First-principles data

GaAgSO [I212121, No. 24] by HSE06 → volume of the unit cell 280.2 Å³, number of atoms in the cell 16, volume per atom 17.51 Å³